First-principles data

crystal & space group & method & result \\
\hline
Y$_{3}$IrCuNiAl$_{3}$ & P$\bar{6}$2m & SevenNet-0 (machine-learned potential) & unit cell volume (Z = 2) 343.6 Å³ \\
Y$_{2}$Co$_{2}$Cu & Immm & PET-OMat-S (machine-learned potential) & unit cell volume 177.4 Å³; number of formula units Z 2; volume per atom 17.74 Å³ \\
In3AlAs2Sb2 & Cmm2 & BEEF-vdW & unit cell volume (16 atoms) 510.2 Å³ \\
ZnFe$_{2}$O$_{4}$ & P3m1 & r²SCAN+U & cell volume (42 atoms) 451.5 Å³ \\
V$_{5}$PtC$_{2}$ & Immm & r²SCAN+rVV10 & unit cell volume 181.5 Å³; number of formula units Z 2 \\
ZrGaAlGe & I$\bar{4}$m2 & DFT (r2SCAN) & cell volume V 137.1 Å³; number of formula units Z 2 \\
CrB-type BaPb & Cmcm & DFT (PBE) & volume of the unit cell 339.8 Å³; number of formula units Z 4 \\
orthorhombic NaBF$_{4}$ & - & DFT (PBEsol) & volume of the conventional unit cell 288.0 Å³; number of formula units Z 4 \\
Ir$_{9}$In$_{5}$B$_{4}$ & P$\bar{6}$2m & DFT (r2SCAN) & volume of the unit cell (Z = 1) 279.9 Å³ \\
Ca$_{2}$SbBr & Fm$\bar{3}$m & DFT (PBEsol) & unit cell volume 437.8 Å³; number of formula units Z 4 \\
LiAgF$_{2}$ & R$\bar{3}$m & DFT (r2SCAN) & volume of the conventional unit cell (hexagonal axes, 12 atoms) 142.2 Å³ \\
rutile SnO2 & P42/mnm & DFT (PBE) & volume of the unit cell (6 atoms) 76.98 Å³ \\
GaNbCl$_{7}$ & Immm & r²SCAN+D4 & conventional cell volume 1020 Å³; number of formula units Z 4; volume per atom 28.32 Å³ \\
Y2Ga2Si2N & I4/mmm & PET-MAD-S 1.6 (machine-learned potential) & unit cell volume 253.5 Å³; number of atoms in the cell 14 \\
C54-TiSi$_{2}$ & - & DFT-LDA & unit-cell volume 324.0 Å³; number of atoms in the cell 24 \\
Ta$_{2}$MnPd$_{9}$ & P4/mmm & hybrid DFT (HSE06) & volume of the conventional unit cell (12 atoms) 181.9 Å³ \\
Mo$_{2}$S$_{3}$Se & Pmn2$_{1}$ & PBE+D3(BJ) & unit-cell volume 214.7 Å³; number of formula units Z 2 \\
ZrCuGa & P$\bar{6}$m2 & MACE-MPA-0 (machine-learned potential) & cell volume V 99.93 Å³; number of formula units Z 2 \\
SnSi$_{5}$Ge$_{3}$C$_{3}$ & Cm & DFT (PBEsol) & unit-cell volume (Z = 2) 385.7 Å³ \\
Na2TiWO6 & P4/mmm & SevenNet-0 (machine-learned potential) & volume of the conventional unit cell 120.2 Å³; number of atoms in the cell 10 \\
Pt2Al & Fm-3m & EAM (force field) & volume of the conventional unit cell (Z = 4) 194.9 Å³; volume per atom 16.24 Å³ \\
Sr$_{3}$Pt$_{7}$Zn$_{2}$ & R$\bar{3}$m & DFT (r2SCAN) & conventional cell volume (hexagonal axes, Z = 3) 686.5 Å³; volume per atom 19.07 Å³ \\
FeCo$_{2}$B & Pnma & DFT (r2SCAN) & volume of the conventional unit cell 152.3 Å³; number of formula units Z 4 \\
beta-KBH$_{4}$ & - & MACE-MPA-0 (machine-learned potential) & conventional cell volume 148.1 Å³; number of formula units Z 2; volume per atom 12.34 Å³ \\